Simulation summary

At the r2SCAN+U level, YAcFe2O6 in Cm, monoclinic shows a VB1–VB2 splitting in the spin channel of the VBM of 0.20 eV.
According to r²SCAN, FeSn2Te2F2 in P-4m2, tetragonal has a VB1–VB2 splitting in the spin channel of the VBM of 0.68 eV.